N-diniobium pentoxide, electrons as charge carriers
functional: r²SCAN + spin-orbit coupling
highest power factor over relaxation time (300 K): 3.8 ×10¹⁰ W/(m K² s)
highest power factor over relaxation time (600 K): 8.0 ×10¹⁰ W/(m K² s)
highest power factor over relaxation time (900 K): 12 ×10¹⁰ W/(m K² s)

AgZn2AlS4 (space group I-42m, No. 121), electrons as charge carriers
functional: r²SCAN + spin-orbit coupling
highest power factor over relaxation time (300 K): 1.9 ×10¹⁰ W/(m K² s)
highest power factor over relaxation time (600 K): 5.2 ×10¹⁰ W/(m K² s)
highest power factor over relaxation time (900 K): 9.3 ×10¹⁰ W/(m K² s)

Nb2NiSe2S4 (space group C2/m), holes
functional: HSE06 + spin-orbit coupling
highest power factor over relaxation time (300 K): 0.10 ×10¹⁰ W/(m K² s)

In2F3 (space group C2/m, No. 12), hole carriers
functional: HSE06 + spin-orbit coupling
highest power factor over relaxation time (300 K): 6.9 ×10¹⁰ W/(m K² s)
highest power factor over relaxation time (600 K): 17 ×10¹⁰ W/(m K² s)
highest power factor over relaxation time (900 K): 26 ×10¹⁰ W/(m K² s)

SrCaSn (space group Pnma, No. 62), electrons as charge carriers
functional: HSE06 + spin-orbit coupling
highest power factor over relaxation time (300 K): 8.8 ×10¹⁰ W/(m K² s)
highest power factor over relaxation time (600 K): 27 ×10¹⁰ W/(m K² s)
highest power factor over relaxation time (900 K): 48 ×10¹⁰ W/(m K² s)

BaNb4O11 (space group P6322), holes
functional: HSE06 + spin-orbit coupling
highest power factor over relaxation time (300 K): 14 ×10¹⁰ W/(m K² s)
highest power factor over relaxation time (600 K): 22 ×10¹⁰ W/(m K² s)
highest power factor over relaxation time (900 K): 22 ×10¹⁰ W/(m K² s)

GaSbO4 (gallium antimonate) (space group Cmmm, No. 65), hole carriers
functional: HSE06 + spin-orbit coupling
highest power factor over relaxation time (300 K): 4.8 ×10¹⁰ W/(m K² s)
highest power factor over relaxation time (600 K): 14 ×10¹⁰ W/(m K² s)
highest power factor over relaxation time (900 K): 26 ×10¹⁰ W/(m K² s)

ZrPdSi (space group Pnma, No. 62), electrons as charge carriers
functional: r²SCAN + spin-orbit coupling
remark: The undoped crystal's own electrons and holes change the coefficient by 10 μV/K or more up to 10²⁰ per cm³ at 300 K, up to 10²¹ at 600 K and up to 10²¹ at 900 K, and the second set's often at heavier doping and lower temperature too. Those values hang on the overlap, and on giving electrons and holes the same relaxation time. HSE06 gives these bands no gap
highest power factor over relaxation time (300 K): 7.5 ×10¹⁰ W/(m K² s)
highest power factor over relaxation time (600 K): 22 ×10¹⁰ W/(m K² s)
highest power factor over relaxation time (900 K): 28 ×10¹⁰ W/(m K² s)

paralstonite barium calcium carbonate, electrons as charge carriers
functional: r²SCAN + spin-orbit coupling
highest power factor over relaxation time (300 K): 4.1 ×10¹⁰ W/(m K² s)
highest power factor over relaxation time (600 K): 11 ×10¹⁰ W/(m K² s)
highest power factor over relaxation time (900 K): 16 ×10¹⁰ W/(m K² s)

AgAuF6 (space group R-3, No. 148), electrons as charge carriers
functional: HSE06 + spin-orbit coupling
highest power factor over relaxation time (300 K): 24 ×10¹⁰ W/(m K² s)
highest power factor over relaxation time (600 K): 61 ×10¹⁰ W/(m K² s)
highest power factor over relaxation time (900 K): 85 ×10¹⁰ W/(m K² s)

CdO (cadmium monoxide) (space group Pm-3m, No. 221), hole carriers
functional: r²SCAN + spin-orbit coupling
remark: The undoped crystal's own electrons and holes change the coefficient by 10 μV/K or more up to 10²¹ per cm³ at 300 K, up to 10²¹ at 600 K and up to 10²¹ at 900 K, and the second set's often at heavier doping and lower temperature too. Those values hang on the overlap, and on giving electrons and holes the same relaxation time. r2SCAN can close a real gap. HSE06 gives these bands no gap
highest power factor over relaxation time (300 K): 12 ×10¹⁰ W/(m K² s)
highest power factor over relaxation time (600 K): 24 ×10¹⁰ W/(m K² s)
highest power factor over relaxation time (900 K): 27 ×10¹⁰ W/(m K² s)

CuGa3P2Se2 (space group P-4m2, No. 115), electrons as charge carriers
functional: r²SCAN + spin-orbit coupling
remark: The undoped crystal's own electrons and holes change the coefficient by 10 μV/K or more up to 10¹⁸ per cm³ at 900 K, and the second set's often at heavier doping and lower temperature too. Those values hang on the gap, and on giving electrons and holes the same relaxation time. r2SCAN usually makes a gap too narrow. HSE06 gives these bands a gap of 1.53 eV
highest power factor over relaxation time (300 K): 14 ×10¹⁰ W/(m K² s)
highest power factor over relaxation time (600 K): 42 ×10¹⁰ W/(m K² s)
highest power factor over relaxation time (900 K): 78 ×10¹⁰ W/(m K² s)

Cu2HfTe3 (space group C2/m, No. 12), hole carriers
functional: HSE06 + spin-orbit coupling
highest power factor over relaxation time (300 K): 3.2 ×10¹⁰ W/(m K² s)
highest power factor over relaxation time (600 K): 9.3 ×10¹⁰ W/(m K² s)
highest power factor over relaxation time (900 K): 17 ×10¹⁰ W/(m K² s)

Ba2GeTe2S2 (space group P21/m, No. 11), electrons as charge carriers
functional: HSE06 + spin-orbit coupling
highest power factor over relaxation time (300 K): 5.9 ×10¹⁰ W/(m K² s)
highest power factor over relaxation time (600 K): 18 ×10¹⁰ W/(m K² s)
highest power factor over relaxation time (900 K): 31 ×10¹⁰ W/(m K² s)

chalcopyrite silver indium disulfide, hole carriers
functional: r²SCAN + spin-orbit coupling
remark: The undoped crystal's own electrons and holes change the coefficient by 10 μV/K or more up to 10¹⁸ per cm³ at 900 K, and the second set's often at heavier doping and lower temperature too. Those values hang on the gap, and on giving electrons and holes the same relaxation time. r2SCAN usually makes a gap too narrow. HSE06 gives these bands a gap of 1.48 eV
highest power factor over relaxation time (with a coefficient of at least 100 microvolt per K, 300 K): 9.2 ×10¹⁰ W/(m K² s)

AsS2 (space group C2, No. 5), electrons as charge carriers
functional: r²SCAN + spin-orbit coupling
highest power factor over relaxation time (300 K): 9.7 ×10¹⁰ W/(m K² s)
highest power factor over relaxation time (600 K): 25 ×10¹⁰ W/(m K² s)
highest power factor over relaxation time (900 K): 36 ×10¹⁰ W/(m K² s)